First-principles data

Crystal; Symmetry; Method; Result
HfU3Tl2O12; R-3m, rhombohedral; r²SCAN; "field gradient Vzz (Tl) -6.34 ×10²¹ V/m²; field gradient's asymmetry (Tl) 0.00; field gradient Vzz (U) -22.7 ×10²¹ V/m²; field gradient's asymmetry (U) 0.09; field gradient Vzz (Hf) 1.40 ×10²¹ V/m²; field gradient's asymmetry (Hf) 0.00"
GaRe4Ti5; P4/mmm, tetragonal; r²SCAN; "field gradient Vzz (Ga) -2.73 ×10²¹ V/m²; field gradient's asymmetry (Ga) 0.00; quadrupole coupling size (Ga) 11.3 MHz; highest NQR line (Ga) 5.64 MHz"
Co6TbGe6; P6/mmm, hexagonal; r²SCAN; "field gradient Vzz (Co) -1.94 ×10²¹ V/m²; field gradient's asymmetry (Co) 0.27; quadrupole coupling size (Co) 19.7 MHz; highest NQR line (Co) 4.19 MHz"
Ag5Pd6Nb; Cmmm, orthorhombic; r²SCAN; "field gradient Vzz (Nb) 2.15 ×10²¹ V/m²; field gradient's asymmetry (Nb) 0.90; quadrupole coupling size (Nb) 16.7 MHz; highest NQR line (Nb) 2.58 MHz"